{"formula": "Fe1 Li1 Mn1 N4 Si1", "sg": "I4̄, #82", "case": "double counting: fixed, bands: r2scan, kelvin: 600", "xc": "r2SCAN+DMFT at 600 K with a fixed double counting", "relative change in resistivity for a tenfold reduction in the assumed scattering rate [%]": 7, "electronic contribution to the thermal conductivity of the paramagnetic phase at 600 K (DMFT) [W/m·K]": 5.6}
{"formula": "Tc-Co compound Tc₈Co", "sg": "I4/mmm, #139", "xc": "r2SCAN+DMFT at 600 K with a fixed double counting", "relative change in resistivity for a tenfold reduction in the assumed scattering rate [%]": 68}